Simulation summary

DFT (r2SCAN) run on Fe2Pd6Al (Fmmm) finished: volume dependence of the magnetic moment, ∂ln m/∂ln V = 0.22, B = 171 GPa
DFT (r2SCAN) run on Sc3Zr3MnSb2 (P-62m) finished: volume dependence of the magnetic moment, ∂ln m/∂ln V = 2.22, B = 73.2 GPa
DFT (r2SCAN) run on Ti3TaFe (C2/m) finished: volume dependence of the magnetic moment, ∂ln m/∂ln V = 5.75, B = 135 GPa
DFT (r2SCAN) run on Ba6Ru2ON6 (R-3) finished: volume dependence of the magnetic moment, ∂ln m/∂ln V = 0.32, B = 57.5 GPa
DFT (r2SCAN) run on ScCo4In (F-43m) finished: volume dependence of the magnetic moment, ∂ln m/∂ln V = 0.97, B = 139 GPa
DFT (r2SCAN) run on Zr3MnPd12 (P4/mmm) finished: volume dependence of the magnetic moment, ∂ln m/∂ln V = 0.18, B = 176 GPa
r2SCAN+U run on Bi2MnF11 (C2/c) finished: volume dependence of the magnetic moment, ∂ln m/∂ln V = -0.02, B = 57.1 GPa
DFT (r2SCAN) run on CuPtAsO6 (P-31c) finished: volume dependence of the magnetic moment, ∂ln m/∂ln V = 0.05, B = 153 GPa
DFT (r2SCAN) run on hexagonal MnFeP (P-62m) finished: volume dependence of the magnetic moment, ∂ln m/∂ln V = 0.60, B = 187 GPa
DFT (r2SCAN) run on CaFeCoGe2 (I-4m2) finished: volume dependence of the magnetic moment, ∂ln m/∂ln V = 1.45, B = 83.8 GPa
DFT (r2SCAN) run on Ca6Ga2NF (Fm-3m) finished: volume dependence of the magnetic moment, ∂ln m/∂ln V = -0.16, B = 46.3 GPa
DFT (r2SCAN) run on HfVRh4Zn2 (P4/mmm) finished: volume dependence of the magnetic moment, ∂ln m/∂ln V = 2.24